Simulation summary

crystal, functional, remark, result
zinc-blende iron mononitride, rSCAN, -, electronic density of states near the Fermi level (within about 0.4 eV) 0.619 states/eV per atom
tetragonal Zr3Te (100)/tetragonal TlInSe2 (211), r²SCAN+rVV10, this method failed a lab check: work of separation, work of separation W_sep 1.97 J/m2